Formula & Symmetry & Theory & Remark & Result \\
\hline
Ti3GaC & Pmmm, #47 & r2SCAN meta-GGA & - & total spin moment per formula unit 0.00 μB \\
Ag2CuMnO4 & C2/m & r2SCAN+U & - & net moment per formula unit 2.0 μB \\
Na3Al(PO4)2 & C2/c, #15 & r2SCAN meta-GGA & - & magnetic moment 0.00 μB per formula unit \\
diamminedichloronickel(II) & Imm2, #44 & r2SCAN+rVV10 & - & magnetic moment 0.00 μB/formula unit \\
MgCoO2 & Pmmm, #47 & DFT (PBE) & - & net magnetic moment per formula unit 0.00 μB \\
β-pyrochlore CsOs2O6 & - & AM05 & - & magnetic moment 0.00 μB per formula unit \\
diamminedichlorocadmium & Cmm2, #35 & r2SCAN+rVV10 & - & magnetic moment 0.00 μB/formula unit \\
BaYGe2 & P4/mmm, #123 & r2SCAN meta-GGA & the magnetic order is undecided & total spin moment 0.00 μB per formula unit \\
Fe3Pt & Pm-3n, #223 & r2SCAN meta-GGA & - & net magnetic moment per formula unit 9.30 μB \\
Ti3ZnN & Pm-3m & r2SCAN meta-GGA & - & total spin moment 0.00 μB/formula unit \\
Li2Sn(OH)6·2H2O & P2_1/c, #14 & r2SCAN+rVV10 & - & total spin moment 0.00 μB/formula unit \\
CoRu2Pd & P4/mmm, #123 & WC & doubtful; another spin order may be lower & net magnetic moment 1.09 μB/formula unit \\
molybdenum(IV) oxide & Pbcn, #60 & r2SCAN meta-GGA & - & magnetic moment per formula unit 0.00 μB \\
K5In4Br9 & I4/mmm, #139 & r2SCAN+rVV10 & - & total spin moment per formula unit 0.00 μB \\
HfMoSn2Se8 & C2/m & r2SCAN+rVV10 & another spin order may be lower & net moment 1.91 μB per formula unit \\
HgSnS3 & Cc, #9 & r2SCAN meta-GGA & - & magnetic moment 0.00 μB/formula unit \\
yttrium(III) iodide & R-3, #148 & r2SCAN+rVV10 & - & magnetic moment 0.00 μB/formula unit \\
Y2AuS & Cmcm, #63 & r2SCAN meta-GGA & - & total magnetic moment 0.00 μB/formula unit \\
BaRhCd2F & I4/mmm, #139 & r2SCAN meta-GGA & the magnetic order is undecided & magnetic moment 0.00 μB/formula unit \\
Na5VO5 & Pbcm, #57 & r2SCAN meta-GGA & - & net moment 0.00 μB per formula unit \\
C30H24Mo4N6Ni2O14 & P-1, #2 & r2SCAN+rVV10 & - & magnetic moment 2.00 μB per formula unit \\
C3H3S2I & P-1, #2 & r2SCAN+D4 & - & total magnetic moment 0.00 μB/formula unit \\
Rb3La2PuSe6 & C2/m, #12 & r2SCAN+rVV10 & - & total spin moment 5.00 μB/formula unit \\
Fe2Co3Ge & P-3m1, #164 & r2SCAN meta-GGA & - & magnetic moment per formula unit 10.89 μB \\
Y2Sc2Te2Se3S2 & P-1, #2 & r2SCANh & - & magnetic moment 0.00 μB/formula unit \\
ScBeSi & P4/nmm, #129 & r2SCAN meta-GGA & - & net magnetic moment per formula unit 0.00 μB \\
CsAlTe2 & I4/mcm & r2SCAN meta-GGA & - & net magnetic moment per formula unit 0.00 μB \\
HgZn2Se3 & Cc, #9 & r2SCAN+D4 & - & net magnetic moment 0.00 μB per formula unit \\
Sc4B & R-3m, #166 & r2SCAN meta-GGA & the magnetic order is undecided & net moment per formula unit 0.1 μB \\
Sc3TiIn4 & I4/mmm, #139 & r2SCAN meta-GGA & another spin order may be lower & magnetic moment 2.97 μB/formula unit \\
MnFeAuC & P2/m, #10 & rev-vdW-DF2 & another spin order may be lower & magnetic moment 4.25 μB per formula unit \\
Ag2CdSnTe2Se2 & P1, #1 & r2SCAN meta-GGA & - & total magnetic moment 0.00 μB per formula unit \\